* Mo4GaSnC2 [P-6m2, hexagonal]: DFT-r2SCAN interband ε2 (3 eV) 15, interband ε2 (5 eV) 12
* Rb2BeGeSe4 [Fddd, orthorhombic]: r2SCAN+rVV10 shifted to the HSE06 gap refractive index at long wavelengths 2.10, electronic permittivity 4.39, refractive index at 589 nm 2.19, birefringence at long wavelengths 0.149, birefringence at 589 nm 0.170, Abbe number 15
* NiAl2O4 [I-42d, tetragonal], plane: (0 1 0), along: 1 0 0: DFT-r2SCAN ideal shear strength 32.0 GPa, shear strain at the peak stress 25 %
* C in place of N at the interface of In0.25Ga0.75N on GaN(0001), 2.85×10¹⁴ per cm²: DFT-HSE06 energy relative to the main interface site (in place of N, in the interior of GaN) 0.17 eV, energy relative to the main interface site (in place of N, in the first atomic layer of In0.25Ga0.75N) 0.00 eV, energy relative to the main interface site (in place of N, in the interior of In0.25Ga0.75N) 0.03 eV
* C7H3Cl2NO4 [P-1]: r2SCAN+rVV10 elastic constant (C11) 17.7 GPa, elastic constant (C12) 7.2 GPa, elastic constant (C13) 12.9 GPa, elastic constant (C22) 37.6 GPa, elastic constant (C23) 12.3 GPa, elastic constant (C33) 26.7 GPa
* VOF [P2_1/c, monoclinic]: r2SCAN+U volume 10.2 Å³/atom
* RbNbBr6 [F-43m, cubic]: r2SCAN+rVV10 nearest neighbours (Nb–Br) 2.53 Å, nearest neighbours (Rb–Br) 3.68 Å
* Fe5Co2Pt [R3m, rhombohedral], under biaxial strain of +1.5% in the (0001) plane: EAM (force field) energy relative to the unstrained cell 6.816 meV/atom, mean in-plane stress, positive in tension 6.174 GPa